{"compound": "Cd2EuPt", "space_group": "Cmcm", "method": "r2SCAN meta-GGA", "unit cell volume [Å³]": 367.5, "number of formula units Z": 4, "volume per atom [Å³]": 22.97}
{"compound": "Al3As2P", "space_group": "Imm2", "method": "DFT (PBEsol)", "conventional cell volume [Å³]": 264.8, "number of atoms in the cell": 12}